First-principles data

| Crystal | Symmetry | Method | Result |
|---|---|---|---|
| cubic Nb6 Sn1 Te1 | Pm-3, No. 200 | DFT-r2SCAN | shear modulus 84.5 GPa; Young's modulus 219 GPa; Poisson ratio 0.29; density 9.05 g/cm³; hydrostatic bulk modulus 177 GPa; universal anisotropy index 0.26 |
| CaPu2F7 | R-3m | DFT-r2SCAN | formation energy -4.01 eV per atom |